Calculated properties

BEEF-vdW run on PF3 (Ama2) finished: cell volume V = 298.2 Å³, number of formula units Z = 4
GGA-PBEsol run on ZrS (#129) finished: unit cell volume = 69.24 Å³, number of atoms in the cell = 4
r²SCAN run on KPdSe (#14) finished: conventional cell volume (12 atoms) = 329.3 Å³
GGA-PBEsol run on CdHgTe2 (#115) finished: conventional cell volume = 137.4 Å³, number of formula units Z = 1, volume per atom = 34.35 Å³
r²SCAN run on Fe4NiIn2 (C2/m) finished: cell volume (Z = 2) = 196.4 Å³
HSE06+D3 run on CdAsO2F (P1) finished: conventional cell volume = 146.9 Å³, number of atoms in the cell = 10, volume per atom = 14.69 Å³
HSE run on 9R-ZnS finished: unit cell volume (hexagonal axes, 18 atoms) = 359.5 Å³, volume per atom = 19.97 Å³
r2SCAN+D4 run on ordered AuTe0.5S0.5 (#31) finished: volume of the unit cell (8 atoms) = 208.3 Å³
GGA-PBEsol run on Cd2Hg3S5 (#160) finished: unit cell volume (hexagonal axes) = 757.2 Å³, number of formula units Z = 3, volume per atom = 25.24 Å³
HSE06+D3 run on InTaS4 (#13) finished: volume of the unit cell = 249.0 Å³, number of formula units Z = 2
r2SCAN+rVV10 run on coloradoite (HgTe) finished: unit-cell volume = 277.9 Å³, number of atoms in the cell = 8, volume per atom = 34.74 Å³
GGA-PBEsol run on ZrTa2SnC2 (R-3m) finished: unit cell volume (hexagonal axes) = 1079 Å³, number of formula units Z = 12, volume per atom = 14.99 Å³
GGA-PBEsol run on Cs3NbPo4 (#217) finished: conventional cell volume (Z = 2) = 772.8 Å³, volume per atom = 48.30 Å³
PET-OMat-S (machine-learned potential) run on Co3Cu3Sn2 (#47) finished: cell volume (Z = 1) = 108.3 Å³
GGA-PBE run on Ca2Pt3O8 (#166) finished: cell volume (hexagonal axes, 39 atoms) = 559.6 Å³
GGA-PBEsol run on In2SiGeO7 (#8) finished: cell volume V (22 atoms) = 274.5 Å³
rSCAN run on Fe2Sb (#129) (remark: not the ground state) finished: volume of the unit cell = 95.85 Å³, number of atoms in the cell = 6, volume per atom = 15.98 Å³
r²SCAN run on PtS (R3m) finished: unit cell volume (hexagonal axes) = 305.5 Å³, number of formula units Z = 9, volume per atom = 16.97 Å³
PET-OMat-S (machine-learned potential) run on BaSr3CaZn (#139) finished: unit-cell volume = 1093 Å³, number of atoms in the cell = 24, volume per atom = 45.55 Å³
r2SCAN+D3(BJ)+SOC run on TaIrZn2 (#119) finished: cell volume V (Z = 2) = 116.4 Å³
PBE+D3(BJ) run on rock-salt NaH finished: conventional cell volume (8 atoms) = 106.2 Å³
PET-OMat-S (machine-learned potential) run on ordered Si0.5Ge0.5 (#51) finished: cell volume = 87.79 Å³, number of atoms in the cell = 4, volume per atom = 21.95 Å³
r²SCAN run on AgTaSi2O7 (#100) finished: cell volume V (Z = 4) = 601.9 Å³, volume per atom = 13.68 Å³
PET-OMAD-S (machine-learned potential) run on A15 Nb3Si (Pm-3n) finished: unit-cell volume = 129.7 Å³, number of formula units Z = 2